{"compound": "Nb2VMo", "space_group": "P4/mmm", "method": "MACE-MPA-0 (machine-learned potential)", "unit cell volume (Z = 1) [Å³]": 65.74, "volume per atom [Å³]": 16.43}
{"compound": "tantalum technetium germanide (Ta2Tc5Ge2)", "space_group": "I4/mmm", "method": "DFT (r2SCAN)", "unit cell volume [Å³]": 267.5, "number of formula units Z": 2, "volume per atom [Å³]": 14.86}
{"compound": "A15 V3Pt", "method": "MEAM (force field)", "unit cell volume [Å³]": 112.1, "number of formula units Z": 2}
{"compound": "Th3P4-type La3S4", "method": "vdW-DF-cx", "unit cell volume (Z = 4) [Å³]": 644.3}
{"compound": "manganese disulfide", "space_group": "Pa-3", "method": "DFT-PBE", "unit cell volume (Z = 4) [Å³]": 168.2, "volume per atom [Å³]": 14.02}
{"compound": "TaAgAl", "space_group": "Imma", "method": "MACE-MPA-0 (machine-learned potential)", "unit cell volume [Å³]": 197.2, "number of atoms in the cell": 12}
{"compound": "Sb4AlP4As", "space_group": "I-4m2", "method": "DFT (r2SCAN)", "unit cell volume (20 atoms) [Å³]": 536.4, "volume per atom [Å³]": 26.82}
{"compound": "TeP2", "space_group": "P63/mmc", "method": "RPBE", "unit cell volume (6 atoms) [Å³]": 163.2}
{"compound": "CrNi2Rh intermetallic", "space_group": "P4/mmm", "method": "DFT-PBEsol", "unit cell volume [Å³]": 46.12, "number of formula units Z": 1}
{"compound": "calcium cerium zirconium oxide (CaCeZr2O7)", "space_group": "Imma", "method": "MACE-MPA-0 (machine-learned potential)", "unit cell volume [Å³]": 610.6, "number of formula units Z": 4, "volume per atom [Å³]": 13.88}
{"compound": "Ba2SnTeS6", "space_group": "Pmn2_1", "method": "DFT (r2SCAN)", "unit cell volume [Å³]": 536.5, "number of atoms in the cell": 20}
{"compound": "indium gallium nitride (In3GaN4)", "space_group": "R-3m", "method": "DFT-PBEsol", "unit cell volume (hexagonal axes) [Å³]": 282.7, "number of formula units Z": 3}